Formula  Space group  Case  Theory  Remark  Result
Re2O13S2  Pba2  -  r2SCAN+rVV10  -  mean phonon frequency (Re) 197 cm-1; mean phonon frequency (S) 675 cm-1; mean phonon frequency (O) 516 cm-1
PdFe6  Cmmm  -  r2SCAN meta-GGA  -  density 8.47 g/cm³; energy above competing phases 8 meV/atom; cohesive energy 4.62 eV/atom; states at Fermi level 0.44 per eV per atom
ZnSn0.5Si0.5P2  I-42d  configurationally random alloy  r2SCAN meta-GGA  -  mixing energy 18.3 meV/atom; interaction parameter 0.293 eV per shared site; density 4.02 g/cm³; volume above Vegard's law 0.0 %
ThSrBr6  Pmma  -  r2SCAN and r2SCAN+rVV10  -  electronic permittivity 4.15; ionic permittivity 5.71; refractive index 2.04; birefringence 0.139; reflectance below the gap 0.117; electronic polarisability 29.1 Å³ per formula unit
ramsdellite-type titanium dioxide  -  electrons as charge carriers  r2SCAN+SOC  -  Seebeck coefficient at 600 K (doping 1e+18 per cm³) -790 μV/K; Seebeck coefficient at 600 K (doping 1e+19 per cm³) -592 μV/K; Seebeck coefficient at 600 K (doping 1e+20 per cm³) -394 μV/K; Seebeck coefficient at 600 K (doping 1e+21 per cm³) -206 μV/K
Ni6ScP4  P-6m2  -  r2SCAN meta-GGA  -  energy of formation -0.7 eV per atom
amorphous silicon calcium oxide (Ca/(Si+Ca) = 0.19)  -  -  r2SCAN+rVV10  a learned potential made the glass; the cells have voids  density 2.44 g/cm³
β-molybdenum disilicide  P6_222  (10-10) in-plane biaxial strain of +2.4%, no out-of-plane cell relaxation  PET-OMat-S+D3(BJ) (machine-learned potential)  -  lowest optical phonon at the zone centre (negative if imaginary) 179.8 cm⁻¹